Ba2(PO4)Br in P2_1/c, #14; r²SCAN; cell volume per atom 21.6 Å3/atom